DFT results

According to r2SCAN meta-GGA, a (110) slab of full-Heusler Co<sub>2</sub>FeGa has an adsorption energy of whole H2O in r2SCAN of -0.41 eV.